We ran anisotropic Eliashberg theory in r2SCAN on rhombohedral ZrNb7 [R-3m] and found that its superconducting transition temperature from anisotropic Eliashberg theory with the r2SCAN functional is 20.4 K.

When hexagonal ZrReGe [P-62m] is calculated with anisotropic Eliashberg theory in r2SCAN, the superconducting transition temperature from anisotropic Eliashberg theory with the r2SCAN functional is 0.0 K.